CrFeB4 (Pmmn) was studied in DFT-r2SCAN, where its conventional cell volume equals 93.36 Å³ and its number of formula units Z equals 2. HgZnNa2H6 (Fm-3m) was studied in DFT-PBE, where its conventional cell volume equals 456.1 Å³ and its number of formula units Z equals 4.